DFT results

Compound & Symmetry & Method & Result \\
\hline
Mn$_2$CaBa$_4$O$_9$ & P321 & r²SCAN+U & ΔE$_{hull}$ 0.0 meV atom⁻¹; calculated density 5.76 g cm⁻³ \\
Mg$_3$CaH$_4$As$_4$ & P2 & GGA-PBEsol & bulk modulus B 26 GPa \\